Formula	Space group	Theory	Bulk modulus [GPa]	observed
GeLiMg4Pd4Sb3	R3m	r2SCAN+rVV10	91	-
AgCa2Se4Y	P2/m	SevenNet-l3i5 (machine-learned potential)	53	-
Y12Co6Pb	Im-3	DFT-r2SCAN	55	-
Fe2Nb4NiPtSn4	I-4	DFT-HSE06	175	-
Ba2SrTe3	P-3m1	r2SCAN+rVV10	34	-
CsCl-type OSr	-	DFT-r2SCAN	102	OSr (Fm-3m): bulk modulus = 91 GPa
B6NiSc2	Pbam	DFT-r2SCAN	209	-
CuMn2Pt5	I4/mmm	DFT-r2SCAN	215	-
YRh2Pt4AuAl4	I4/mmm	DFT-r2SCAN	186	-
YAl2	Fd-3m	DFT-r2SCAN	86	bulk modulus = 80 GPa
Na2P2S6	P21/m	DFT-r2SCAN	13	-
Co3NiRh2	C2/m	DFT-PBEsol	238	-